| Crystal | Space group | Method | DOS effective mass md* of the conduction band [mₑ] | NC (300 K) [cm⁻³] | Energy separation to the next conduction band [eV] | Valence-band hole effective mass [mₑ] | Hole density-of-states effective mass [mₑ] | Effective density of states for holes at T = 300 K [cm⁻³] |
|---|---|---|---|---|---|---|---|---|
| lead tin iodide (PbSn₂I₆) | #166 | r2SCAN+rVV10 | 0.53 | 9.7e+18 | 0.09 | 2.6 | 2.0 | 7.3e+19 |